the magnesium titanium nickel antimonide MgTiNi₂Sb₂ in R3m, No. 160 was studied in DFT (r2SCAN), where its magnetic moment equals 0.00 μB/formula unit.
the rubidium palladium phosphide RbPd₂P₂ in I4/mmm, No. 139 was studied in DFT (PBE), where its net moment equals 0.00 μB/formula unit.
the barium beryllium sulfide BaBeS₂ in I4̄m2, No. 119 was studied in r2SCAN+rVV10, where its net magnetic moment equals 0.00 μB/formula unit.
Within r2SCAN+rVV10, AgZn5 in P-62m is found to have a net moment of 0.00 μB/formula unit.